First-principles data

Calculations on tetragonal ordered Zr2Ga2.5Al0.5 (P4/m) with DFT-r2SCAN yield a field gradient Vzz (Zr) of -4.29 ×10²¹ V/m², a field gradient's asymmetry (Zr) of 0.76, a quadrupole coupling size (Zr) of 18.2 MHz, a highest NQR line (Zr) of 5.02 MHz, a field gradient Vzz (Al) of -2.60 ×10²¹ V/m² and a field gradient's asymmetry (Al) of 0.00. Calculations on CaSn2O4 (Imma) with DFT-r2SCAN yield a mean Bader charge (Ca) of 1.61 e, a mean Bader charge (Sn) of 1.93 e and a mean Bader charge (O) of -1.37 e.